Simulation summary

1. La₂CuSiN₄ (C2/m, monoclinic): DFT (r2SCAN) cell volume (32 atoms) 470.1 Å³, volume per atom 14.69 Å³
2. Sn₃GeSi₈ (Cm, monoclinic): MACE-MPA-0 (machine-learned potential) unit cell volume (Z = 2) 577.9 Å³